Computed values

With r2SCAN, we obtain for CsCuFe2Se4 (space group Pma2) a unit cell volume (Z = 2) of 476.3 Å³.